First-principles data

Formula  Symmetry  Case  Method  Remark  Result
W2MnB2  Immm  -  r2SCAN  -  states at Fermi level with spin-orbit coupling 0.44 per eV per atom; cohesive energy with spin-orbit coupling 6.53 eV/atom
K2Pt(CN)4I2  P21/c  -  r2SCAN  -  energy above hull 295 meV/atom; cohesive energy 4.81 eV/atom; density 3.65 g/cm³; formation energy with spin-orbit coupling -0.235 eV/atom
CuAgSb  No. 216  -4.5% equibiaxial strain in (001), other strain components zero  BEEF-vdW  -  lowest optical phonon at the zone centre (negative if imaginary) 112.2 cm⁻¹
Sn2ZrS3Te3  P3m1  +1.6% uniaxial strain along [11-20], other dimensions held  r2SCAN+rVV10  -  mean distance to the nearest neighbour 2.736 Å; shortest distance from Sn to its first shell of neighbours 2.623 Å; longest distance from Sn to its first shell of neighbours 2.908 Å
Al3Au2Zn  P4/mmm  -  HSE06  -  theoretical band gap 0.00 eV
CuYBaSe3  No. 63  -  r2SCAN+rVV10  -  field gradient Vzz (Cu) -1.02 ×10²¹ V/m²; field gradient's asymmetry (Cu) 0.68; quadrupole coupling size (Cu) 5.42 MHz; highest NQR line (Cu) 2.91 MHz
CaSn2Te4  Cmcm  -  r2SCAN+rVV10  -  nearest neighbours (Sn–Te) 2.88 Å; nearest neighbours (Te–Te) 3.00 Å; nearest neighbours (Ca–Te) 3.09 Å
Ga2BaTe2Se2  No. 66  -  r2SCAN+rVV10 and r2SCAN  -  mean longitudinal polar phonon 20 meV
GaIn7P3As5  No. 1  As(In)^× (site 6 of 7), 32-atom host supercell, chemical potentials taken from the elemental phases  PBEsol  -  formation energy 1.70 eV
SiZr3SnO10  No. 160  -  HSE06  -  theoretical band gap 3.21 eV
Pt2Eu2O7 pyrochlore  -  -  r2SCAN  -  states at the Fermi level 0.46 per eV per atom
Sc4S  No. 166  -  r2SCAN  -  states at the Fermi level per eV per atom of its element (Sc 3d) 0.79; states at the Fermi level per eV per atom of its element (S 3p) 0.030
CaSrSb2O4Cl2  No. 38  -  LDA  -  lowest optical phonon at the zone centre (negative if imaginary) 100.0 cm⁻¹
WLiSbO6  No. 60  -  r2SCAN  -  electron mass (along c) 0.42 m_e; electron mass (along a) 0.87 m_e; electron mass (along b) 2.2 m_e
amorphous Hf2Si2O5N2  -  interstitial Cl, mean over sites  HSE06  this method missed its lab check in oxides; a learned potential made the glass; only 1 of 6 sites gave a value  vertical level above valence band (charge +1 to 0) 4.44 eV; vertical level below conduction band (charge +1 to 0) 0.18 eV; vertical level above valence band (charge -1 to 0) 0.21 eV; vertical level below conduction band (charge -1 to 0) 4.09 eV
BiCrAsO6  C2  -  r2SCAN+U and HSE06  -  largest longitudinal e 2.64 C/m²; largest longitudinal d 55.1 pC/N; largest shear d 141 pC/N; size of hydrostatic d 4.8 pC/N; largest longitudinal g 99.5 mV m/N; largest thickness coupling k2 8.4 %